Calculated properties

According to G₀W₀@r2SCAN, Ba2AlTaO6 (Fm-3m) has a calculated E_g,dir − E_g (G0W0, no excitonic effects) of 0.00 eV.